Simulation summary

Calculations on Pd(111) on BaWO4(001) (scheelite structure) with r2SCAN+rVV10 with HSE06 band edges yield an n-type Schottky barrier height of 2.72 eV. With rVV10, we obtain for C6H18Cr2N12 [R-3] (+0.8% uniaxial strain along [1-100]) (remark: doubtful) a hole effective mass (harmonic mean over directions) of 7.212 m_e. Calculations on hexagonal Al3MnTiHf2 [P6mm, #183] with PBEsol+DMFT yield a maximum long-time d-shell magnetic moment in the paramagnetic phase of 2.023 μ_B and a largest instantaneous d-electron local moment of 2.767 μ_B. With HSE06, we obtain for orthorhombic LiH2SI [Pmma, #51] a calculated band gap of 4.70 eV. With LAK, we obtain for Heusler Pd2LiGe an a-axis length of 6.147 Å. When it is measured, a = 6.01 Å (Heusler (L2_1A type), X-ray diffraction). Calculations on RuCo3NiAg3 [P1] (P1 order with 43% unlike pairs) with r2SCAN (remark: doubtful: it relaxed to a cell whose proportions differ from the given one's by over 8%) yield a density of states within about 0.4 eV of the Fermi energy of 0.754 states/eV per atom, a spin polarisation near the Fermi level of -56.05 %, a maximum local spin moment of 2.074 μ_B and an energy measured from that of the P1 ordering with an unlike-pair fraction of 40% of -3.350 meV per atom. With r2SCAN+rVV10, we obtain for TaBS [P-3m1] a Bader partial charge averaged over Ta sites of 1.73 e, a Bader partial charge averaged over B sites of -0.86 e and a Bader partial charge averaged over S sites of -0.87 e. Calculations on Sb2Te2Se/PtS2 bilayer with r2SCAN+rVV10 with HSE06 band edges yield a barrier height for electrons going from PtS2 to Sb2Te2Se of -0.357 eV. Calculations on orthorhombic Au3Pd7Mn2 [Fmmm, #69] with r2SCAN yield a total magnetic moment per atom of 0.00 μ_B/atom. Calculations on MnZn8 [I4/mmm] with r2SCAN yield a theoretical density of 7.58 g/cm³. Calculations on the single-layer ZrNCl/Pb (111) interface with r2SCAN+rVV10 yield a work of separation without relaxation of 0.318 J/m², an interface distance d of 3.30 Å, a contact work function of 3.92 eV and a vacuum level change (sheet-covered minus bare surface) of 0.796 eV. Calculations on Ba3Pd4Sn4 [Immm] with r2SCAN yield a second-order elastic constant C11 of 102 GPa, a second-order elastic constant C12 of 34.7 GPa, a second-order elastic constant C13 of 56.4 GPa, a second-order elastic constant C22 of 75.7 GPa, a second-order elastic constant C23 of 45.3 GPa and a second-order elastic constant C33 of 93.6 GPa.